Calculated properties

Sc4ZrCu (P4/mmm); r2SCAN; magnetic moment 0.00 μB/formula unit
calcium monophosphide (P-62m); r2SCAN; magnetic moment 0.00 μB/formula unit